Task: estimate the r²SCAN+U result for FeB$_{2}$O$_{3}$F$_{2}$ (Cmc2$_{1}$, No. 36).
Answer: cell volume V (Z = 4) 322.2 Å³